DFT results

- cubic Mg3Ag2Te4 (space group P-43m, No. 215): PET-OMat-S (machine-learned potential) unit cell volume 285.4 Å³, number of atoms in the cell 9